Computed values

| Formula | Space group | Case | Method | Remark | Result |
|---|---|---|---|---|---|
| Ga3VO7 | R3m | - | r2SCAN meta-GGA | signs depend on the cell's orientation | second-order NLO tensor element d33 9.68 pm/V; second-order NLO tensor element d22 -2.26 pm/V; second-order NLO tensor element d31 -0.99 pm/V |
| HfNbC | Pmn21 | dilute In solute | r2SCAN meta-GGA | - | E_sol(In_Hf) 2.68 eV; solution energy of In on the Hf site at saturation 3.46 eV; relaxation volume of In on the Hf site -0.6 Å³; In–vacancy binding energy for In on the Hf site 1.51 eV |
| CaLaCo | C2/m, #12 | - | r2SCAN meta-GGA | - | site-averaged Co spin moment m_s in atom-centred spheres 1.46 μB |
| chalcopyrite CuAlTe2 | - | temperature: 300, mass of: Al, mass: 63.5 | Boltzmann equation in r²SCAN, with Al's mass set to 63.5 | - | average lattice thermal conductivity at 300 K (BTE, r2SCAN) with the atomic mass of one element changed 10.81 W/m·K; maximum directional κ_L at 300 K from the r2SCAN phonon Boltzmann transport equation with one element's mass modified 10.83 W/m·K; lowest directional κ_L at 300 K (r2SCAN, phonon BTE, mass of one element altered) 10.80 W/m·K; lattice thermal conductivity anisotropy κ_max/κ_min at 300 K with one element's mass changed (BTE, r2SCAN) 1.00; isotopically pure average lattice thermal conductivity at 300 K (r2SCAN, BTE, one element's mass changed) 11.00 W/m·K; mean phonon Γ/ω at 300 K (r2SCAN BTE, atomic mass of one species altered) 1.00 % |
| CoVO4 | C2/m, #12 | temperature: 300 K | r²SCAN+U | - | median free path of the heat carriers 68 nm; median heat-carrier speed 4.0 km/s; median lifetime of heat-carrying phonons 15 ps |
| filled skutterudite ThFe4P12 | - | p-type carriers | r²SCAN + spin-orbit coupling | The undoped crystal's own electrons and holes change the coefficient by 10 μV/K or more up to 10¹⁸ per cm³ at 900 K, and the second set's often at heavier doping and lower temperature too. Those values hang on the gap, and on giving electrons and holes the same relaxation time. r2SCAN usually makes a gap too narrow. HSE06 gives these bands a gap of 1.05 eV | absolute Seebeck coefficient S(T = 300 K) at doping level N = 1e+18 cm⁻³ 342 μV K⁻¹; absolute Seebeck coefficient S(T = 300 K) at doping level N = 1e+19 cm⁻³ 160 μV K⁻¹; absolute Seebeck coefficient S(T = 300 K) at doping level N = 1e+20 cm⁻³ 48 μV K⁻¹ |
| In7Te10 | R32 | -0.75% biaxial strain in the (0001) plane | DFT (PBEsol) | - | strain energy per atom 0.426 meV atom⁻¹; avg. in-plane stress (+ = tension) -0.245 GPa |
| SrCd2SnSi | I4mm, #107 | - | DFT-LDA | - | calculated electronic band gap 0.00 eV |
| Bi2SiO5 | C2/c, #15 | p-type carriers | r²SCAN + spin-orbit coupling | The holes are so heavy that they may hop rather than move in bands, which the calculation assumes | absolute Seebeck coefficient S(T = 900 K) at doping level N = 1e+18 cm⁻³ 825 μV K⁻¹; absolute Seebeck coefficient S(T = 900 K) at doping level N = 1e+19 cm⁻³ 627 μV K⁻¹; absolute Seebeck coefficient S(T = 900 K) at doping level N = 1e+20 cm⁻³ 429 μV K⁻¹; absolute Seebeck coefficient S(T = 900 K) at doping level N = 1e+21 cm⁻³ 230 μV K⁻¹ |
| CoNi2Ir | Pmm2, #25 | - | r2SCAN meta-GGA | - | bare conduction-electron plasma energy E_p 5.28 eV; unscreened plasma energy (minimum over polarisation directions) 4.64 eV; lowest volume plasmon energy E_p 22.34 eV; plasmonic figure of merit −ε′/ε″ at 633 nm 0.33; total solar absorptance of an opaque surface 30 %; VLT (10 nm film) 12 % |
| Co2IrGa3 | P4/mmm, #123 | - | r2SCAN meta-GGA | - | Im ε_inter at ħω = 3 eV 11; Im ε_inter at ħω = 5 eV 8.6 |
| monoclinic brownmillerite Ca2Co2O5 | P2/c, #13 | - | r²SCAN+U | - | mass density 4.23 g/cm³ |